Calculated properties

| Formula | Space group | System | Functional | Remark | Result | experimental value |
|---|---|---|---|---|---|---|
| trilayer nickelate La$_4$Ni$_3$O$_8$ | - | at a pressure of 8 GPa | PBEsol+DMFT | - | Sommerfeld parameter γ 25.61 mJ/(mol K²) | - |
| BaCaLa$_2$Rh | P4/mmm | - | DFT (r2SCAN) | - | hull distance 61 meV per atom; cohesive energy per atom 3.79 eV/atom; density of states at the Fermi energy 0.87 per eV per atom; band-structure Sommerfeld coefficient γ$_{band}$ 10.30 mJ/(mol K²); ρ 4.80 g/cm3 | - |
| CsSe$_3$YZn | Cmcm | - | r2SCAN+rVV10 | - | isochoric molar heat capacity at 50 K 64.8 J/(mol K); isochoric molar heat capacity at 100 K 112.2 J/(mol K); isochoric molar heat capacity at 200 K 138.0 J/(mol K); isochoric molar heat capacity at 298 K 144.0 J/(mol K); isochoric molar heat capacity at 600 K 148.2 J/(mol K); isochoric molar heat capacity at 1000 K 149.4 J/(mol K) | - |
| PbPo$_4$Sn$_3$ | Cmmm | - | r2SCAN+rVV10 | - | hull distance 8 meV per atom; cohesive energy per atom 3.10 eV/atom; density of states at the Fermi energy 0.007 per eV per atom; band-structure Sommerfeld coefficient γ$_{band}$ 0.128 mJ/(mol K²); ρ 8.43 g/cm3; ΔH$_f$ (incl. SOC) -0.102 eV/atom | - |
| KLiYF5 | P21/c | - | DFT (r2SCAN) | - | isochoric molar heat capacity at 50 K 30.4 J/(mol K); isochoric molar heat capacity at 100 K 83.2 J/(mol K); isochoric molar heat capacity at 200 K 146.4 J/(mol K); isochoric molar heat capacity at 298 K 171.2 J/(mol K); isochoric molar heat capacity at 600 K 192.0 J/(mol K); isochoric molar heat capacity at 1000 K 196.8 J/(mol K) | - |
| SrMg2 | Fd-3m | - | DFT (r2SCAN) | - | hull distance 0.0 meV per atom; cohesive energy per atom 1.85 eV/atom; density of states at the Fermi energy 0.79 per eV per atom; band-structure Sommerfeld coefficient γ$_{band}$ 5.58 mJ/(mol K²); ρ 2.40 g/cm3 | - |
| melilite-type Ba$_2$CuGe$_2$O$_7$ | - | - | DFT (r2SCAN) | - | vibrational contribution to the entropy at 50 K 36 J/(mol K); vibrational contribution to the entropy at 100 K 101 J/(mol K); vibrational contribution to the entropy at 200 K 214 J/(mol K); vibrational contribution to the entropy at 298 K 301 J/(mol K); vibrational contribution to the entropy at 600 K 482 J/(mol K); vibrational contribution to the entropy at 1000 K 629 J/(mol K) | - |
| Ag$_4$Pr$_3$Sn$_4$ | Immm | - | DFT (r2SCAN) | 4f levels left out | hull distance 0.0 meV per atom; density of states at the Fermi energy 0.20 per eV per atom; band-structure Sommerfeld coefficient γ$_{band}$ 5.3 mJ/(mol K²); ρ 8.14 g/cm3; ΔH$_f$ (incl. SOC) -0.613 eV/atom | - |
| SbSc$_2$Se | Pmmn | - | DFT (r2SCAN) | - | hull distance 33 meV per atom; cohesive energy per atom 4.74 eV/atom; density of states at the Fermi energy 0.44 per eV per atom; band-structure Sommerfeld coefficient γ$_{band}$ 4.12 mJ/(mol K²); ρ 5.16 g/cm3; ΔH$_f$ (incl. SOC) -1.460 eV/atom | - |
| O$_{10}$P$_2$Pb$_2$U | P-1 | - | DFT (r2SCAN) | - | isochoric molar heat capacity at 50 K 75 J/(mol K); isochoric molar heat capacity at 100 K 142 J/(mol K); isochoric molar heat capacity at 200 K 219 J/(mol K); isochoric molar heat capacity at 298 K 266 J/(mol K); isochoric molar heat capacity at 600 K 333 J/(mol K); isochoric molar heat capacity at 1000 K 357 J/(mol K) | - |
| Cu$_2$MnPd$_6$ | C2/m | - | DFT (r2SCAN) | - | hull distance 87 meV per atom; cohesive energy per atom 4.09 eV/atom; density of states at the Fermi energy 0.61 per eV per atom; band-structure Sommerfeld coefficient γ$_{band}$ 12.96 mJ/(mol K²); ρ 10.52 g/cm3 | - |
| BaNbB4 | Cmmm | - | PBEsol+DMFT | - | Sommerfeld parameter γ 4.908 mJ/(mol K²) | - |
| Co$_5$Fe$_3$ | Fmmm | - | DFT (r2SCAN) | - | hull distance 53 meV per atom; cohesive energy per atom 4.82 eV/atom; density of states at the Fermi energy 0.58 per eV per atom; band-structure Sommerfeld coefficient γ$_{band}$ 11.04 mJ/(mol K²); ρ 8.50 g/cm3 | - |
| amorphous W65Al19Ni16 | - | - | DFT (r2SCAN) | a learned potential made the glass; some cells are partly ordered | vibrational entropy at 300 K 4.07 k_B per atom; zero-point vibrational energy (ZPVE) 32.7 meV per atom | - |
| Au$_4$Pd$_3$Zr | Immm | - | DFT (r2SCAN) | - | hull distance 0.0 meV per atom; cohesive energy per atom 4.41 eV/atom; density of states at the Fermi energy 0.28 per eV per atom; band-structure Sommerfeld coefficient γ$_{band}$ 5.28 mJ/(mol K²); ρ 14.79 g/cm3; ΔH$_f$ (incl. SOC) -0.455 eV/atom | - |
| NiPt$_{14}$Rh | Amm2 | - | DFT (r2SCAN) | - | hull distance 40 meV per atom; cohesive energy per atom 5.59 eV/atom; density of states at the Fermi energy 1.39 per eV per atom; band-structure Sommerfeld coefficient γ$_{band}$ 52.6 mJ/(mol K²); ρ 19.93 g/cm3; ΔH$_f$ (incl. SOC) 0.009 eV/atom | - |
| FeSb$_2$Ti$_4$ | I4/mcm | - | DFT (r2SCAN) | - | hull distance 33 meV per atom; cohesive energy per atom 4.53 eV/atom; density of states at the Fermi energy 0.56 per eV per atom; band-structure Sommerfeld coefficient γ$_{band}$ 9.24 mJ/(mol K²); ρ 6.26 g/cm3; ΔH$_f$ (incl. SOC) -0.455 eV/atom | - |
| InMgPdPt | F-43m | - | DFT (r2SCAN) | - | hull distance 7 meV per atom; cohesive energy per atom 4.21 eV/atom; density of states at the Fermi energy 0.36 per eV per atom; band-structure Sommerfeld coefficient γ$_{band}$ 3.36 mJ/(mol K²); ρ 11.02 g/cm3; ΔH$_f$ (incl. SOC) -0.715 eV/atom | - |
| NbGe3 | P-1 | - | PET-MAD, harmonic, on a structure that the potential relaxed and DFT didn't | - | upper edge divided by lower edge of the lowest-frequency gap in the phonon spectrum computed with a machine-learning force field (1 without a gap) 1; zero-point energy from a machine-learned potential 32.4 meV per atom; vibrational contribution to the entropy at T = 298 K (ML potential) 127.6 J/(mol K) | - |
| O$_4$SSr | I4$_1$/amd | - | DFT (r2SCAN) | - | lowest optical-branch frequency at the BZ center (negative for an imaginary mode) 82.59 1/cm; linear CTE α$_{avg}$ (300 K) 9.111 ×10⁻⁶ K⁻¹; linear thermal expansivity normal to the c-axis at 300 K 8.848 ×10⁻⁶ K⁻¹; linear thermal expansion coefficient parallel to the c axis at 300 K 9.637 ×10⁻⁶ K⁻¹; heat-capacity-weighted average of the mode Grüneisen parameters at 300 K 0.955; C$_p$(300 K) 100.86 J/(mol K) | O4SSr (Pnma): heat capacity = 26.2 cal/(mol K) (293 to 369 K) |
| Hf$_2$InN | R-3m | - | DFT (r2SCAN) | - | hull distance 43 meV per atom; cohesive energy per atom 6.07 eV/atom; density of states at the Fermi energy 0.35 per eV per atom; band-structure Sommerfeld coefficient γ$_{band}$ 3.28 mJ/(mol K²); ρ 12.04 g/cm3; ΔH$_f$ (incl. SOC) -1.097 eV/atom | - |
| CaNiSe2 | Cmcm | - | PBEsol+DMFT | - | Sommerfeld parameter γ 6.284 mJ/(mol K²) | - |
| cubic perovskite CaCsH$_3$ | - | - | DFT (r2SCAN) | - | isochoric molar heat capacity at 50 K 26.0 J/(mol K); isochoric molar heat capacity at 100 K 41.5 J/(mol K); isochoric molar heat capacity at 200 K 63.5 J/(mol K); isochoric molar heat capacity at 298 K 81.0 J/(mol K); isochoric molar heat capacity at 600 K 107.5 J/(mol K); isochoric molar heat capacity at 1000 K 117.5 J/(mol K) | - |
| Y2CdGe2 | P4/mbm | - | DFT (r2SCAN) | - | specific heat (300 K) 0.284 J/(g K); molar electronic heat capacity C$_e$ 1.0 J/(mol K) | - |